Computed values

cubic perovskite PbHfO3 / PBE+rVV10L / cell volume V: 70.87 Å³ / number of formula units Z: 1 / volume per atom: 14.17 Å³
KTlPb2Cl6 [R3] / PET-MAD-S 1.6 (machine-learned potential) / cell volume V (hexagonal axes): 1007 Å³ / number of atoms in the cell: 30
Pd2SeO [Fmmm] / MACE-MPA-0 (machine-learned potential) / cell volume V (Z = 8): 538.4 Å³
SrCaCdAsSb [Cmc21] / DFT-r2SCAN / cell volume V (Z = 4): 591.5 Å³
Ga4AsP3 [P-43m] / DFT (LDA) / cell volume V: 164.8 Å³ / number of formula units Z: 1
KInBiSb2P [Pnma] / DFT-r2SCAN / cell volume V: 790.3 Å³ / number of atoms in the cell: 24
Rh4CuNiAl6 [C2/m] / DFT-r2SCAN / cell volume V (24 atoms): 311.9 Å³
Er3CuSnS7 [P63] / DFT-r2SCAN / cell volume V: 501.1 Å³ / number of formula units Z: 2